Computed values

Calculations on Sc2Y (I4/mmm) with LDA yield a density of states within about 0.2 eV of the Fermi level of 1.603 states/eV per atom and a mean Fermi velocity of 2.685 10⁵ m/s.
Calculations on body-centered cubic niobium with rev-vdW-DF2 yield a density of states within about 0.2 eV of the Fermi level of 1.585 states/eV per atom and a mean Fermi velocity of 5.425 10⁵ m/s.
With MS-B86bl, we obtain for Sc2AuAl4Ge2 (I4/mmm) (on the lattice of Sc2NiAl4Ge2) a density of states within about 0.2 eV of the Fermi level of 0.380 states/eV per atom.
With GGA-PBEsol, we obtain for lanthanum disilicide (I4_1/amd) (on the lattice of YSi2) a density of states within about 0.2 eV of the Fermi level of 0.429 states/eV per atom.
Calculations on Cu2SnTe3 (Imm2) (at 3 GPa) with v2-sregTM yield a density of states within about 0.2 eV of the Fermi level of 0.084 states/eV per atom.
With LAK, we obtain for BaAgSiGe2 (I4mm) a density of states within about 0.2 eV of the Fermi level of 0.212 states/eV per atom.
With HSE, we obtain for the (100) face of HfTi2O (Cmmm) (11.4 Å film) a density of states within about 0.2 eV of the Fermi level of 0.480 states/eV per atom.
Calculations on Au3InBi2 (I4/mmm) with optB88-vdW (remark: doubtful) yield a density of states within about 0.2 eV of the Fermi level of 0.493 states/eV per atom.
Calculations on Pd2InAl (Fm-3m) with GGA-PBEsol yield a density of states within about 0.2 eV of the Fermi level of 0.314 states/eV per atom, a shear modulus (Hill average) of 30.80 GPa, a Young's modulus (Hill average) of 86.64 GPa, a Drude plasma energy (mean over directions) of 8.050 eV, a resistivity times mean free path, ρλ (mean over directions) of 8.454 10⁻¹⁶ Ω m² and an energy relative to the P4/mmm structure of 66.08 meV/atom.
Calculations on ZnSc2Hf (P4/mmm) (on the lattice of MgSc2Hf) with r²SCAN yield a density of states within about 0.2 eV of the Fermi level of 1.036 states/eV per atom, a mean Fermi velocity of 2.523 10⁵ m/s, a Drude plasma energy (mean over directions) of 3.128 eV, a Drude plasma energy (in the basal plane) of 3.518 eV, a Drude plasma energy (along c) of 2.148 eV and a resistivity times mean free path, ρλ (mean over directions) of 15.35 10⁻¹⁶ Ω m².
Calculations on AgCu7 (Fm-3m) with PBEsol+SOC yield a density of states within about 0.2 eV of the Fermi level of 0.317 states/eV per atom.
Calculations on Pt3Ag2Cu (P-3m1) (+1% uniaxial strain along [11-20]) with r²SCAN yield a density of states within about 0.2 eV of the Fermi level of 0.397 states/eV per atom, an energy relative to the unstrained cell of 1.046 meV/atom and a uniaxial stress, positive in tension of 2.150 GPa.